Computed values

| Compound | Space group | System | Method | Heat of mixing [meV per atom] | Regular-solution interaction parameter [eV per shared site] | Density [g/cm3] | V/V<sub>Vegard</sub> − 1 [%] |
|---|---|---|---|---|---|---|---|
| Gd<sub>0.5</sub>La<sub>1.5</sub>O<sub>3</sub> | P-3m1 | random solid solution | r2SCAN meta-GGA | 9.5 | 0.127 | 7.01 | 0.2 |